Calculated properties

When YAg2Si2 (space group I4/mmm) is calculated with PBEsol (remark: without LO-TO splitting), the highest phonon wavenumber at q = 0 (without LO–TO splitting) is 491 cm^-1.